Calculated properties

Within r²SCAN, GaAu2Sr (#62) is found to have a mean Bader charge (Sr) of 1.43 e, a mean Bader charge (Au) of -0.88 e and a mean Bader charge (Ga) of 0.33 e.
Within r2SCAN+rVV10, PtC8H12S4 (#2) is found to have a mean Bader charge (Pt) of 0.26 e, a mean Bader charge (C) of -0.11 e, a mean Bader charge (H) of 0.05 e and a mean Bader charge (S) of 0.02 e.